Simulation summary

crystal  symmetry  theory  result
YRhGe  Pnma, No. 62  LDA  cell volume 213.2 Å³; number of formula units Z 4; volume per atom 17.77 Å³
KZn₂O₂F  Cmc2₁, No. 36  r2SCAN  unit-cell volume (Z = 4) 359.5 Å³; volume per atom 14.98 Å³
TiTeSe  P2/m, No. 10  r2SCAN  unit cell volume 156.9 Å³; number of formula units Z 2
Mg2SiO4  P-3m1  PET-OMAD-S (machine-learned potential)  unit cell volume (Z = 2) 146.8 Å³
Sn₂HfTe₆  C2/m, No. 12  r2SCAN+rVV10  volume of the conventional unit cell 582.5 Å³; number of atoms in the cell 18
C₁₀H₁₀Cl₂N₂Pd  C2/m, No. 12  r2SCAN+rVV10  cell volume V (50 atoms) 563.6 Å³
InGaPAs  R3m, No. 160  PET-OMat-S (machine-learned potential)  cell volume (hexagonal axes, 12 atoms) 301.6 Å³; volume per atom 25.13 Å³
Ga₂PAs  P3m1, No. 156  PBEsol  cell volume 85.32 Å³; number of formula units Z 1
Au₂Cu  P4/nmm, No. 129  r2SCAN  cell volume V 93.17 Å³; number of atoms in the cell 6
Ta₅WC₆  C2/m, No. 12  r2SCAN  unit cell volume 263.6 Å³; number of formula units Z 2
In₃AlP₃As  Cm, No. 8  MACE-MPA-0 (machine-learned potential)  conventional cell volume (16 atoms) 409.9 Å³; volume per atom 25.62 Å³
TiGeSi  C2/c, No. 15  MACE-MPA-0 (machine-learned potential)  unit cell volume (12 atoms) 180.4 Å³; volume per atom 15.03 Å³
rock-salt SrS  Fm-3m  r2SCAN  unit cell volume 220.7 Å³; number of formula units Z 4
rock-salt CaS  Fm3̄m, No. 225  optB88-vdW  unit cell volume 183.4 Å³; number of atoms in the cell 8; volume per atom 22.92 Å³
MoAs23Te12Se24  Pm  r2SCAN+rVV10  cell volume 1559 Å³; number of atoms in the cell 60; volume per atom 25.99 Å³
Pd₃Au₂Cd  P4/nmm, No. 129  r2SCAN  unit cell volume 197.0 Å³; number of formula units Z 2